- La$_5$YSnSiC$_2$ in Immm: PET-MAD-S 1.6 (machine-learned potential) volume of the conventional unit cell 529.8 Å³, number of formula units Z 2
- Li$_2$AuH$_5$ in I4mm: MS2 volume of the conventional unit cell (Z = 2) 152.8 Å³
- In2Ga4O9 in C2/m: r2SCAN volume of the conventional unit cell 702.0 Å³, number of atoms in the cell 60
- Zn$_2$STe in R3m: PBE volume of the conventional unit cell (hexagonal axes) 299.2 Å³, number of atoms in the cell 12, volume per atom 24.94 Å³
- LiNi2AsP in Cmcm: PET-OMat-S (machine-learned potential) volume of the conventional unit cell 285.7 Å³, number of formula units Z 4
- CsSn15Te15F in P1: r2SCAN+rVV10 volume of the conventional unit cell 1040 Å³, number of atoms in the cell 32
- Au$_2$In$_4$Bi in R-3m: r2SCAN volume of the conventional unit cell (hexagonal axes) 541.0 Å³, number of atoms in the cell 21
- Fe$_2$Ni in C2/m: PET-OMat-S (machine-learned potential) volume of the conventional unit cell 136.9 Å³, number of formula units Z 4
- SrPbHfTiO$_6$ in I-4: LDA+U volume of the conventional unit cell 250.9 Å³, number of atoms in the cell 20
- YTiRh$_2$ in P4/mmm: PET-OMat-S (machine-learned potential) volume of the conventional unit cell 70.13 Å³, number of formula units Z 1
- LiFe$_6$P$_4$ in P-6m2: r2SCAN volume of the conventional unit cell 129.9 Å³, number of formula units Z 1
- t-tellurium: r2SCAN+rVV10 volume of the conventional unit cell (3 atoms) 102.9 Å³, volume per atom 34.31 Å³
- TiTaNiSi$_5$ in P4/mmm: PBEsol volume of the conventional unit cell (8 atoms) 107.7 Å³
- orthorhombic calcium chloride in Pnnm: PET-OMAD-S (machine-learned potential) volume of the conventional unit cell 166.0 Å³, number of formula units Z 2
- HfPtNiZn in Imm2: r2SCAN+rVV10 volume of the conventional unit cell 119.1 Å³, number of formula units Z 2
- NiTi$_{11}$O$_{24}$ in C2/m: r2SCAN+U volume of the conventional unit cell (72 atoms) 741.6 Å³, volume per atom 10.30 Å³
- NaCd26Se26At in F-43m: HSEsol volume of the conventional unit cell 6145 Å³, number of atoms in the cell 216, volume per atom 28.45 Å³
- HfIr3 in Pm-3m: LDA volume of the conventional unit cell (Z = 1) 59.02 Å³
- (C$_2$H$_8$N)$_2$(Br$_2$)Br$_2$ in C2/m: vdW-DF2 volume of the conventional unit cell (52 atoms) 675.0 Å³
- carbon disulfide in R-3c: rVV10 volume of the conventional unit cell (hexagonal axes) 1815 Å³, number of atoms in the cell 72
- Sn$_2$S in P6$_3$/mmc: mBEEF volume of the conventional unit cell 143.4 Å³, number of atoms in the cell 6
- PbCdHg$_2$Se$_4$ in I-42m: HSE06 volume of the conventional unit cell 509.6 Å³, number of atoms in the cell 16, volume per atom 31.85 Å³
- Ru$_2$GaAl in P4/mmm: r2SCAN+rVV10 volume of the conventional unit cell 53.30 Å³, number of formula units Z 1, volume per atom 13.33 Å³
- K$_2$TaBiSe$_6$ in R3: PBEsol (remark: doubtful: the cells may differ in a second way, such as a distortion that only some of them made, so their differences needn't come from the stated change) volume of the conventional unit cell (hexagonal axes, 30 atoms) 862.5 Å³